DFT results

HfMoO4 (Cmmm) | r2SCAN | unit cell volume (12 atoms): 144.4 Å³